{"formula": "Al₂ScInN₄", "sg": "R-3m", "xc": "DFT-PBEsol", "conventional cell volume (hexagonal axes) [Å³]": 242.2, "number of formula units Z": 3, "volume per atom [Å³]": 10.09}
{"formula": "NbNaCs₂Se₄", "sg": "I-42m", "xc": "SCAN", "volume of the unit cell (Z = 2) [Å³]": 561.7}
{"formula": "Cd₂Mg₃S₂Te₃", "sg": "Cm", "xc": "DFT-PBEsol", "unit-cell volume [Å³]": 582.6, "number of atoms in the cell": 20}
{"formula": "ZrTi3O8", "sg": "Cm", "xc": "SevenNet-0+D3(BJ) (machine-learned potential)", "unit-cell volume (24 atoms) [Å³]": 296.5}
{"formula": "Ru2NbCN2", "sg": "Pm", "xc": "DFT-PBEsol", "conventional cell volume (6 atoms) [Å³]": 64.17}
{"formula": "o-MnYbO₃", "xc": "DFT-r2SCAN", "volume of the unit cell [Å³]": 215.6, "number of formula units Z": 4}
{"formula": "Zr2FePtBi2", "sg": "I-42d", "xc": "DFT-r2SCAN", "unit cell volume [Å³]": 512.6, "number of atoms in the cell": 24, "volume per atom [Å³]": 21.36}
{"formula": "Ca3Mg", "sg": "Cmcm", "xc": "DFT-r2SCAN", "conventional cell volume (Z = 4) [Å³]": 612.5}
{"formula": "In₂Tl₄Se₅", "sg": "P31m", "xc": "HSE06+D3", "conventional cell volume [Å³]": 333.6, "number of atoms in the cell": 11}
{"formula": "Y5Cd", "sg": "P4/mmm", "xc": "DFT-r2SCAN", "unit cell volume [Å³]": 186.4, "number of atoms in the cell": 6, "volume per atom [Å³]": 31.07}
{"formula": "SnPbO₂", "sg": "Cmc2₁", "xc": "rVV10", "unit-cell volume (Z = 4) [Å³]": 301.1}
{"formula": "Sc₄N₂O₃", "sg": "C2/m", "xc": "DFT-r2SCAN", "volume of the unit cell [Å³]": 223.1, "number of formula units Z": 2}
{"formula": "β-WO₃", "sg": "Pbcn", "xc": "HSEsol", "unit cell volume (32 atoms) [Å³]": 429.8}
{"formula": "In", "sg": "Pm-3n", "xc": "DFT-HSE06", "unit cell volume [Å³]": 219.4, "number of atoms in the cell": 8, "volume per atom [Å³]": 27.43}
{"formula": "C8H5NO", "sg": "P21/c", "xc": "r2SCAN+rVV10", "cell volume (60 atoms) [Å³]": 588.6, "volume per atom [Å³]": 9.810}
{"formula": "TiHf₂SiO₈", "sg": "Pm", "xc": "DFT-PBEsol", "volume of the conventional unit cell [Å³]": 129.7, "number of atoms in the cell": 12}
{"formula": "TaWSTe₃", "sg": "P3m1", "xc": "rev-vdW-DF2", "volume of the unit cell [Å³]": 144.2, "number of formula units Z": 1}
{"formula": "GaYLi", "sg": "P-62m", "xc": "DFT-PBE", "cell volume V [Å³]": 193.0, "number of formula units Z": 3}
{"formula": "Nd3Ni13B2", "sg": "P6/mmm", "xc": "revPBE", "unit cell volume (18 atoms) [Å³]": 245.7}
{"formula": "AlIrHf", "sg": "P-62m", "xc": "DFT-r2SCAN", "cell volume V [Å³]": 153.1, "number of atoms in the cell": 9, "volume per atom [Å³]": 17.01}
{"formula": "Rb₁₂IClBr₁₀", "sg": "C2/m", "xc": "DFT-r2SCAN", "cell volume [Å³]": 1705, "number of formula units Z": 2, "volume per atom [Å³]": 35.52}
{"formula": "La2AuZn", "sg": "Pm", "xc": "DFT-r2SCAN", "unit cell volume (Z = 1) [Å³]": 110.2}
{"formula": "AuNa", "sg": "Fd-3m", "xc": "DFT-PBEsol", "volume of the conventional unit cell [Å³]": 309.5, "number of formula units Z": 8}
{"formula": "C11H20N2Te3", "sg": "P1", "xc": "rVV10", "volume of the conventional unit cell [Å³]": 420.8, "number of formula units Z": 1}
{"formula": "rhombohedral In₂ZnS₄", "xc": "PBE+D3(BJ)", "unit cell volume (hexagonal axes, Z = 3) [Å³]": 476.7}
{"formula": "CuRuSc₄", "sg": "P4/mmm", "xc": "DFT-r2SCAN", "cell volume (Z = 1) [Å³]": 120.4}
{"formula": "CsNb(PO4)2", "sg": "C2/m", "xc": "DFT-r2SCAN", "unit cell volume [Å³]": 406.6, "number of atoms in the cell": 24, "volume per atom [Å³]": 16.94}
{"formula": "TaGaO₄", "sg": "C2/m", "xc": "SevenNet-l3i5+D3(BJ) (machine-learned potential)", "unit-cell volume [Å³]": 304.8, "number of atoms in the cell": 24}
{"formula": "RbPbAsO4", "sg": "P21/m", "xc": "DFT-r2SCAN", "unit-cell volume (Z = 2) [Å³]": 272.9, "volume per atom [Å³]": 19.49}
{"formula": "HfSnSiO₆", "sg": "P2", "xc": "MACE-MPA-0 (machine-learned potential)", "volume of the conventional unit cell (Z = 1) [Å³]": 182.0}
{"formula": "Sr2ZrTiO6", "sg": "P4mm", "xc": "PBE+rVV10L", "unit-cell volume [Å³]": 133.9, "number of atoms in the cell": 10}
{"formula": "ThAsSe", "sg": "P4/nmm", "xc": "DFT-PBEsol", "volume of the unit cell [Å³]": 140.3, "number of atoms in the cell": 6, "volume per atom [Å³]": 23.39}